Calculated properties

Pu₂HgCsCl₈ (P2/m, #10) / r²SCAN+rVV10 / DOS at the Fermi level (SOC included): 0.90 per eV per atom
Ir₇Ni₂Sr₃ (R3̄m, #166) / r2SCAN / DOS at the Fermi level (SOC included): 0.92 per eV per atom
Y4GaBi (C2/c) / r2SCAN / DOS at the Fermi level (SOC included): 0.66 per eV per atom
La₆SbS₅ (C2/m, #12) / r²SCAN+rVV10 / DOS at the Fermi level (SOC included): 0.49 per eV per atom
IrRuCoV (Pmmm, #47) / r2SCAN / DOS at the Fermi level (SOC included): 0.90 per eV per atom / atomisation energy per atom including spin-orbit effects: 5.69 eV atom⁻¹
InCuHf (Cmcm, #63) / r2SCAN / DOS at the Fermi level (SOC included): 0.42 per eV per atom
BaIrO₃ (barium iridate) (P6₃mc, #186) / r2SCAN / DOS at the Fermi level (SOC included): 0.46 per eV per atom
Sn₃Ga₈In₃ (Immm, #71) / r2SCAN / DOS at the Fermi level (SOC included): 0.41 per eV per atom